Q: What does r²SCAN+rVV10 give for orthorhombic Ba5(BO3)3Br [C222_1, No. 20]?
A: The unit cell volume is 1241 Å³ and the number of atoms in the cell is 72.

Task: estimate the vdW-DF3-opt2 result for tetragonal YAu2In2 [I4/mmm, No. 139].
Answer: conventional cell volume (10 atoms) 226.1 Å³ and volume per atom 22.61 Å³

Task: estimate the DFT (r2SCAN) result for monoclinic lithium diarsenate [C2, No. 5].
Answer: volume of the unit cell (Z = 2) 334.9 Å³ and volume per atom 12.88 Å³

Task: estimate the DFT (PBEsol) result for cubic Ti3W [Fm-3m, No. 225].
Answer: volume of the conventional unit cell (16 atoms) 254.3 Å³

Task: estimate the DFT (r2SCAN) result for rhombohedral Ba2Ir3O8 [R-3m, No. 166].
Answer: cell volume (hexagonal axes, Z = 3) 595.5 Å³

Q: What does DFT (r2SCAN) give for tetragonal Zr4Sb2H [I4/mmm, No. 139]?
A: The volume of the conventional unit cell is 275.4 Å³ and the number of formula units Z is 2.

Q: What does MACE-MPA-0 (machine-learned potential) give for antiperovskite Ni3GaC?
A: The cell volume V is 53.97 Å³ and the number of atoms in the cell is 5.

Task: estimate the DFT (PBE) result for Ag3As [P63/mmc].
Answer: cell volume V (Z = 2) 145.3 Å³

Q: What does PET-OMat-S (machine-learned potential) give for rhombohedral lithium aluminum diselenide [R-3m, No. 166]?
A: The cell volume (hexagonal axes) is 228.8 Å³ and the number of formula units Z is 3.

Task: estimate the RPBE result for tetragonal Fe2Co3Pt3 [P-4m2, No. 115].
Answer: cell volume (Z = 1) 107.6 Å³ and volume per atom 13.45 Å³

Q: What does DFT (r2SCAN) give for rhombohedral BaIn3Ta4O12 [R-3m, No. 166]?
A: The conventional cell volume (hexagonal axes) is 901.8 Å³, the number of atoms in the cell is 60 and the volume per atom is 15.03 Å³.

Q: What does r²SCAN+rVV10 give for hexagonal V3In [P6_3/mmc, No. 194]?
A: The conventional cell volume (8 atoms) is 122.3 Å³ and the volume per atom is 15.28 Å³.

Q: What does DFT (r2SCAN) give for rhombohedral Sc3InS6 [R3, No. 146]?
A: The unit cell volume (hexagonal axes, 30 atoms) is 643.8 Å³.

Q: What does optB86b-vdW give for orthorhombic Hf3ZrN2 [Amm2, No. 38]?
A: The volume of the unit cell is 185.2 Å³ and the number of formula units Z is 2.

Task: estimate the rVV10 result for ZrSe2 [I41/amd].
Answer: cell volume (12 atoms) 324.5 Å³

Task: estimate the rev-vdW-DF2 result for Au3Ge [Pm-3m].
Answer: cell volume V (Z = 1) 72.46 Å³

Task: estimate the SevenNet-l3i5 (machine-learned potential) result for orthorhombic Hf2AlB2 [Cmmm, No. 65].
Answer: unit cell volume 133.1 Å³ and number of formula units Z 2

Task: estimate the PET-OMat-S (machine-learned potential) result for monoclinic ScInC3N6 [Cm, No. 8].
Answer: volume of the unit cell 264.8 Å³ and number of formula units Z 2

Q: What does HSEsol give for tetragonal MgHf3ZrZn [I4/mmm, No. 139]?
A: The unit cell volume (24 atoms) is 502.3 Å³ and the volume per atom is 20.93 Å³.

Task: estimate the r²SCAN+U result for Mg4CdV3F16 [Imm2].
Answer: unit cell volume (Z = 2) 577.9 Å³

Q: What does DFT (r2SCAN) give for tetragonal Zn4NiCuGa2 [P4/mmm, No. 123]?
A: The unit cell volume is 111.1 Å³ and the number of atoms in the cell is 8.

Task: estimate the HISS result for NbW3 [P4/mmm].
Answer: cell volume 64.63 Å³, number of formula units Z 1 and volume per atom 16.16 Å³

Task: estimate the r²SCAN+U+rVV10 result for orthorhombic vanadium(IV) fluoride [Pmna, No. 53].
Answer: unit cell volume (10 atoms) 121.1 Å³

Q: What does hybrid DFT (HSE06) give for orthorhombic WMoRu3Rh3 [Amm2, No. 38]?
A: The conventional cell volume is 219.9 Å³ and the number of atoms in the cell is 16.